At the PBEsol level, B1 CaTe shows a bulk modulus of 41 GPa. Measurements on it find a bulk modulus of 42 GPa (rock-salt).

At the PBE+U level, manganese tin oxide (Mn2Sn2O7) (space group Fd-3m) shows a lattice constant a of 10.25 Å.